DFT results

Crystal, Space group, Functional, Result
MoW2S6, "P3m1, No. 156", r²SCAN+rVV10, mean atoms-in-molecules (AIM) charge on W 1.46 e; mean atoms-in-molecules (AIM) charge on Mo 1.31 e; mean atoms-in-molecules (AIM) charge on S -0.70 e
Ti3Ru2Rh, P4/mmm, DFT (r2SCAN), mean atoms-in-molecules (AIM) charge on Ti 1.45 e; mean atoms-in-molecules (AIM) charge on Ru -1.46 e; mean atoms-in-molecules (AIM) charge on Rh -1.43 e
NiAl2Si2, Immm, DFT (r2SCAN), mean atoms-in-molecules (AIM) charge on Ni -1.86 e; mean atoms-in-molecules (AIM) charge on Al 1.83 e; mean atoms-in-molecules (AIM) charge on Si -0.90 e
Mg3Ca2Ba, "P4/mmm, No. 123", DFT (r2SCAN), mean atoms-in-molecules (AIM) charge on Ba 0.89 e; mean atoms-in-molecules (AIM) charge on Ca 1.19 e; mean atoms-in-molecules (AIM) charge on Mg -1.09 e
TiZnFr2S4, "Fddd, No. 70", r²SCAN+rVV10, mean atoms-in-molecules (AIM) charge on Fr 0.84 e; mean atoms-in-molecules (AIM) charge on Zn 0.87 e; mean atoms-in-molecules (AIM) charge on Ti 1.77 e; mean atoms-in-molecules (AIM) charge on S -1.08 e
BiCd2O6As, "Cmc2_1, No. 36", DFT (r2SCAN), mean atoms-in-molecules (AIM) charge on Bi 1.92 e; mean atoms-in-molecules (AIM) charge on Cd 1.37 e; mean atoms-in-molecules (AIM) charge on As 2.76 e; mean atoms-in-molecules (AIM) charge on O -1.24 e
magnesium hexafluorogermanate, "Fm-3m, No. 225", DFT (r2SCAN), mean atoms-in-molecules (AIM) charge on Mg 1.82 e; mean atoms-in-molecules (AIM) charge on Ge 2.87 e; mean atoms-in-molecules (AIM) charge on F -0.78 e
Al3MnCa3Si2, "P-62m, No. 189", DFT (r2SCAN), mean atoms-in-molecules (AIM) charge on Ca 1.31 e; mean atoms-in-molecules (AIM) charge on Mn -0.82 e; mean atoms-in-molecules (AIM) charge on Al 0.40 e; mean atoms-in-molecules (AIM) charge on Si -2.16 e